DFT results

| compound | symmetry | method | result |
|---|---|---|---|
| Cu₂PtAl | I4̄m2, #119 | r2SCAN meta-GGA | hull distance 46 meV atom⁻¹; E_coh 4.77 eV per atom; D(EF) 0.32 per eV per atom; bare electronic specific heat coefficient γ 2.96 mJ/(mol K²); mass density 11.16 g/cm3; ΔHf (incl. SOC) -0.497 eV per atom |
| Pt₇Sn₃ | C2/m, #12 | r2SCAN meta-GGA | hull distance 78 meV atom⁻¹; E_coh 5.31 eV per atom; D(EF) 0.24 per eV per atom; bare electronic specific heat coefficient γ 5.7 mJ/(mol K²); mass density 16.88 g/cm3; ΔHf (incl. SOC) -0.312 eV per atom |
| orthorhombic MnCoSi | Pnma | r2SCAN meta-GGA | hull distance 0.0 meV atom⁻¹; E_coh 4.67 eV per atom; D(EF) 0.22 per eV per atom; bare electronic specific heat coefficient γ 1.53 mJ/(mol K²); mass density 6.55 g/cm3 |
| Ca₃Ag₃Au | R3̄, #148 | r2SCAN meta-GGA | hull distance 42 meV atom⁻¹; E_coh 3.02 eV per atom; D(EF) 0.39 per eV per atom; bare electronic specific heat coefficient γ 6.44 mJ/(mol K²); mass density 6.26 g/cm3; ΔHf (incl. SOC) -0.411 eV per atom |
| Y2Al2Ge | Cmcm | r2SCAN meta-GGA | hull distance 24 meV atom⁻¹; E_coh 4.58 eV per atom; D(EF) 0.49 per eV per atom; bare electronic specific heat coefficient γ 5.80 mJ/(mol K²); mass density 4.51 g/cm3 |
| YCoGa₆ | P4/mmm, #123 | r2SCAN meta-GGA | hull distance 38 meV atom⁻¹; E_coh 3.59 eV per atom; D(EF) 0.32 per eV per atom; bare electronic specific heat coefficient γ 6.00 mJ/(mol K²); mass density 6.85 g/cm3 |
| V₃Sb₂S₆ | P6₃/mcm, #193 | r2SCAN meta-GGA | hull distance 72 meV atom⁻¹; E_coh 4.20 eV per atom; D(EF) 0.25 per eV per atom; bare electronic specific heat coefficient γ 6.5 mJ/(mol K²); mass density 4.40 g/cm3; ΔHf (incl. SOC) -0.851 eV per atom |
| ErMnGe | Pnma | r2SCAN meta-GGA | hull distance 0.0 meV atom⁻¹; D(EF) 0.77 per eV per atom; bare electronic specific heat coefficient γ 5.46 mJ/(mol K²); mass density 8.46 g/cm3; total moment (4f moments not included) 0.00 μB per formula unit |
| Zr5MnBi3 | P-62m | r2SCAN meta-GGA | hull distance 49 meV atom⁻¹; E_coh 4.66 eV per atom; D(EF) 0.54 per eV per atom; bare electronic specific heat coefficient γ 11.43 mJ/(mol K²); mass density 9.41 g/cm3; ΔHf (incl. SOC) -0.339 eV per atom |
| La₃Zn₄Al₄ | Immm, #71 | r2SCAN meta-GGA | hull distance 35 meV atom⁻¹; E_coh 3.37 eV per atom; D(EF) 0.58 per eV per atom; bare electronic specific heat coefficient γ 15.1 mJ/(mol K²); mass density 5.32 g/cm3 |
| MgNiRh | Imma, #74 | r2SCAN meta-GGA | hull distance 62 meV atom⁻¹; E_coh 4.18 eV per atom; D(EF) 0.64 per eV per atom; bare electronic specific heat coefficient γ 4.50 mJ/(mol K²); mass density 7.23 g/cm3 |
| Ag2Te2Se | P-1 | r2SCAN+rVV10 | hull distance 91 meV atom⁻¹; E_coh 2.79 eV per atom; D(EF) 0.17 per eV per atom; bare electronic specific heat coefficient γ 1.95 mJ/(mol K²); mass density 7.05 g/cm3; ΔHf (incl. SOC) 0.020 eV per atom |
| Ba₃Cu₄P₄ | P3̄m1, #164 | r2SCAN meta-GGA | hull distance 78 meV atom⁻¹; E_coh 3.91 eV per atom; D(EF) 0.45 per eV per atom; bare electronic specific heat coefficient γ 11.6 mJ/(mol K²); mass density 5.44 g/cm3 |
| Ga₂Al₃O₈ | C2/m, #12 | r2SCAN meta-GGA | hull distance 94 meV atom⁻¹; E_coh 5.63 eV per atom; D(EF) 0.25 per eV per atom; bare electronic specific heat coefficient γ 7.7 mJ/(mol K²); mass density 4.57 g/cm3 |
| Zr₂V₃Ir | P6₃/mmc, #194 | r2SCAN meta-GGA | hull distance 26 meV atom⁻¹; E_coh 5.87 eV per atom; D(EF) 0.76 per eV per atom; bare electronic specific heat coefficient γ 10.74 mJ/(mol K²); mass density 8.85 g/cm3; ΔHf (incl. SOC) -0.456 eV per atom |
| MgCoRh₂ | P4/mmm, #123 | r2SCAN meta-GGA | hull distance 21 meV atom⁻¹; E_coh 4.56 eV per atom; D(EF) 0.57 per eV per atom; bare electronic specific heat coefficient γ 5.40 mJ/(mol K²); mass density 8.60 g/cm3 |